Simulation summary

[DFT-r2SCAN] GaAl3N3P [Amm2], -0.5% uniaxial strain along [010]: maximum first-shell bond length around phosphorus = 2.217 Å, mean strain normal to the load axis = 0.129 %